Nb6WPd (I4/mmm, tetragonal) by r²SCAN -> energy above the hull (EAH) 63 meV per atom, crystal binding energy relative to isolated atoms 6.38 eV atom⁻¹, N(E_F) 0.71 per eV per atom, band value of the electronic specific heat coefficient 13.28 mJ/(mol K²), theoretical density 10.14 g/cm³, energy of formation including the spin-orbit interaction -0.047 eV atom⁻¹
K4TlNp3O12 (Im-3m, cubic) by r²SCAN -> energy above the hull (EAH) 23 meV per atom, crystal binding energy relative to isolated atoms 5.23 eV atom⁻¹, N(E_F) 0.03 per eV per atom, band value of the electronic specific heat coefficient 1.2 mJ/(mol K²), theoretical density 6.60 g/cm³, energy of formation including the spin-orbit interaction -2.627 eV atom⁻¹
YZr5 (Cm, monoclinic) by r²SCAN -> energy above the hull (EAH) 64 meV per atom, crystal binding energy relative to isolated atoms 5.36 eV atom⁻¹, N(E_F) 0.67 per eV per atom, band value of the electronic specific heat coefficient 9.42 mJ/(mol K²), theoretical density 6.12 g/cm³
LaPdCu (C2/m, monoclinic) by r²SCAN -> energy above the hull (EAH) 35 meV per atom, crystal binding energy relative to isolated atoms 4.52 eV atom⁻¹, N(E_F) 0.60 per eV per atom, band value of the electronic specific heat coefficient 4.26 mJ/(mol K²), theoretical density 8.15 g/cm³